Computed values

[r2SCAN+U shifted to the HSE06 gap] Ca₅CoO₆ (C2/m, #12): long-wavelength limit of the optical refractive index n_∞ = 1.87, high-frequency relative permittivity = 3.50, index of refraction at 589 nm = 1.90, long-wavelength birefringence = 0.002, 589 nm birefringence = 0.003, reciprocal dispersive power = 39
[r2SCAN+rVV10 shifted to the HSE06 gap] Cl₄K₂Te (I4/mmm, #139): long-wavelength limit of the optical refractive index n_∞ = 1.88, high-frequency relative permittivity = 3.53, index of refraction at 589 nm = 1.95, long-wavelength birefringence = 0.367, 589 nm birefringence = 0.426, reciprocal dispersive power = 17
[r2SCAN shifted to the HSE06 gap] CuLi₂O₄Pt (P2/m, #10): long-wavelength limit of the optical refractive index n_∞ = 2.23, high-frequency relative permittivity = 4.98, index of refraction at 589 nm = 2.32, long-wavelength birefringence = 0.213, 589 nm birefringence = 0.262, reciprocal dispersive power = 17
[r2SCAN shifted to the HSE06 gap] H₈Li₆Ru (Fm3̄m, #225): long-wavelength limit of the optical refractive index n_∞ = 1.95, high-frequency relative permittivity = 3.82, index of refraction at 589 nm = 2.02, direct absorption edge (α = 1 μm⁻¹) = 3.22 eV, calculated onset–gap separation (E_onset − E_gap) = 0.60 eV, direct absorption edge (α = 10 μm⁻¹) = 4.67 eV